Within r²SCAN, a single tin impurity atom in orthorhombic TiNiSi (remark: it replaces Si; with a chemical potential of -1.8 eV for the replaced atom) is found to have a ΔH_sol (elemental solute reference) of 0.33 eV.
Within r2SCAN+rVV10 with HSE06 band edges, the Se vacancy in CdI2-type SnSe₂ (in the growth that favours it most) (remark: further charges may be stable) is found to have an E_f(q = +2, E_F = E_VBM) of -0.38 eV, an E_f(q = +1, E_F = E_VBM) of 0.44 eV and an E_f(q = 0, E_F = E_VBM) of 1.28 eV.